Mo2N2SiTi in P4mm | DFT (PBEsol) | volume of the unit cell (Z = 1): 70.67 Å³ | volume per atom: 11.78 Å³
Fe4NiPt5 in P4/mmm | r2SCAN meta-GGA | unit-cell volume: 137.5 Å³ | number of formula units Z: 1 | volume per atom: 13.75 Å³
face-centered cubic Ag | DFT (PBEsol) | volume of the conventional unit cell (4 atoms): 66.57 Å³
Cu3Pt2Y in Imm2 | r2SCAN+SOC | unit-cell volume (12 atoms): 189.2 Å³
Mg4HgS5 in Cmc21 | HSE06 hybrid DFT | cell volume (40 atoms): 932.4 Å³
AlAsS3Se in P1 | DFT-LDA | cell volume V (6 atoms): 135.5 Å³
CsPb2Rh2 in I4/mmm | DFT (PBE) | cell volume V: 299.9 Å³ | number of atoms in the cell: 10 | volume per atom: 29.99 Å³
hcp Ho in P63/mmc | revPBE+D3 | cell volume (2 atoms): 60.12 Å³
Al5Sb3Se3 in Pmm2 | r2SCAN meta-GGA | volume of the unit cell: 313.1 Å³ | number of formula units Z: 1 | volume per atom: 28.47 Å³
CMo2NTi2 in Imm2 | DFT (PBE) | unit-cell volume (12 atoms): 152.8 Å³
Tl2SiF6 in Fm-3m | SevenNet-0 (machine-learned potential) | cell volume V: 649.6 Å³ | number of formula units Z: 4 | volume per atom: 18.04 Å³
Pd8Zr in I4/mmm | GFN1-xTB (tight binding) | unit cell volume (Z = 2): 298.5 Å³
EuS in Fm-3m | DFT (PBEsol) | unit cell volume: 186.5 Å³ | number of formula units Z: 4
Ni5Ag3 in Fmmm | EAM (force field) | volume of the unit cell (Z = 4): 441.2 Å³ | volume per atom: 13.79 Å³
NbNi2Ta in P4/mmm | DFT-LDA | unit cell volume: 54.33 Å³ | number of formula units Z: 1 | volume per atom: 13.58 Å³
Au3KS2 in R-3m | r2SCAN+rVV10 | unit cell volume (hexagonal axes, Z = 3): 531.4 Å³ | volume per atom: 29.52 Å³